{"formula": "ZrTiSn", "sg": "P4/nmm, tetragonal", "xc": "PBEsol", "volume of the conventional unit cell [Å³]": 121.9, "number of atoms in the cell": 6}
{"formula": "Sn2PbTe3", "sg": "P-3m1", "xc": "PET-MAD-S 1.6 (machine-learned potential)", "volume of the conventional unit cell (6 atoms) [Å³]": 200.8, "volume per atom [Å³]": 33.47}
{"formula": "AgBiO₂", "sg": "P4mm, tetragonal", "xc": "MACE-MPA-0 (machine-learned potential)", "remark": "doubtful: it relaxed to a cell whose proportions differ from the given one's by over 8%", "volume of the conventional unit cell (Z = 1) [Å³]": 72.50}
{"formula": "Sr₂AgZn", "sg": "Amm2, orthorhombic", "xc": "BEEF-vdW", "volume of the conventional unit cell [Å³]": 264.5, "number of formula units Z": 2}